Computed values

formula	space group	system	functional	remark	Seebeck coefficient at 300 K and a carrier concentration of 1e+18 cm⁻³ [uV/K]	Seebeck coefficient at 300 K and a carrier concentration of 1e+19 cm⁻³ [uV/K]	Seebeck coefficient at 300 K and a carrier concentration of 1e+20 cm⁻³ [uV/K]	Seebeck coefficient at 300 K and a carrier concentration of 1e+21 cm⁻³ [uV/K]
rhombohedral Ba6Sc2W3O18	R-3m, #166	holes	r2SCAN with spin–orbit coupling	-	774	575	378	188
orthorhombic Ca2PdF6	Cmce, #64	CB electrons	HSE06 with spin–orbit coupling	The electrons are so heavy that they may hop rather than move in bands, which the calculation assumes	-830	-632	-433	-232
Ba3GeO	Pnma	electrons	r2SCAN with spin–orbit coupling	The undoped crystal's own electrons and holes change the coefficient by 10 μV/K or more up to 10¹⁸ per cm³ at 600 K and up to 10¹⁹ at 900 K, and the second set's often at heavier doping and lower temperature too. Those values hang on the gap, and on giving electrons and holes the same relaxation time. r2SCAN usually makes a gap too narrow. HSE06 gives these bands a gap of 0.57 eV	-409	-220	-86	-40
rhombohedral Li8CeO6	R-3, #148	holes	r2SCAN with spin–orbit coupling	-	748	550	352	159